Calculated properties

r2SCAN gives skutterudite Co2Ge3S3 (No. 148) a total spin moment of 0.00 μB/formula unit.
r2SCAN predicts that C15 TiFe2 (No. 227) has a total spin moment of 3.38 μB/formula unit.
r2SCAN predicts that O1 Se1 Zr1 (No. 129) has a total spin moment of 0.00 μB/formula unit.
r²SCAN+rVV10 predicts that Mg3 O6 Te1 (No. 148) has a total spin moment of 0.00 μB/formula unit.
r²SCAN+D4 predicts that α-MoO3 has a total spin moment of 0.00 μB/formula unit.
r2SCAN gives strontium calcium palladium oxide (SrCa6Pd3O12) (No. 5) a total spin moment of 0.00 μB/formula unit.
r2SCAN gives ZnBe2N2 (P42/nmc) a total spin moment of 0.00 μB/formula unit.
r2SCAN predicts that Ca26AgS27 (I4/mmm) (remark: the magnetic order is undecided) has a total spin moment of 1.00 μB/formula unit.
PBEsol predicts that layered hexagonal MgMoN2 has a total spin moment of 0.00 μB/formula unit.
PBEsol gives manganese gallium germanide (MnGaGe) (No. 129) (remark: other calculations of this phase find no net moment) a total spin moment of 2.06 μB/formula unit.
r²SCAN+rVV10 predicts that Ca2 N2 Nb1 O1 (No. 164) has a total spin moment of 0.00 μB/formula unit.
r²SCAN+rVV10 predicts that As1 O6 Sb3 (No. 2) has a total spin moment of 0.00 μB/formula unit.